calcite-type gallium orthoborate
functional: r2SCAN
ion-clamped dielectric constant (r²SCAN): 3.46

orthorhombic RbIBr2 (rubidium dibromoiodate) in No. 62
functional: r2SCAN
ion-clamped dielectric constant (r²SCAN): 3.91

hexagonal Tl3Ta3O6(BO3)2 in No. 189
functional: r2SCAN
ion-clamped dielectric constant (r²SCAN): 4.93

rhombohedral NaBi(CO3)2 in No. 148
functional: r2SCAN
ion-clamped dielectric constant (r²SCAN): 3.32

cubic yttrium oxide fluoride in No. 216
functional: r2SCAN
ion-clamped dielectric constant (r²SCAN): 3.33

defect chalcopyrite HgGa2Se4 in I-4
functional: r2SCAN
ion-clamped dielectric constant (r²SCAN): 7.62

cubic LiMgP in No. 215
functional: r2SCAN
ion-clamped dielectric constant (r²SCAN): 6.07

monoclinic RbLuSn2O6 in No. 12
functional: r2SCAN
ion-clamped dielectric constant (r²SCAN): 3.33

CaLu2Te2Br4 in C2/m
functional: r2SCAN
ion-clamped dielectric constant (r²SCAN): 4.40

NiAs-type BaO in P63/mmc
functional: r2SCAN
ion-clamped dielectric constant (r²SCAN): 4.19
measured: BaO (Fm-3m): electronic permittivity 3.9 (square of refractive index)

tetragonal Mg2PCl in No. 122
functional: r2SCAN
ion-clamped dielectric constant (r²SCAN): 4.35

monoclinic NaSbO2 (sodium metaantimonite) in No. 15
functional: r2SCAN
ion-clamped dielectric constant (r²SCAN): 4.08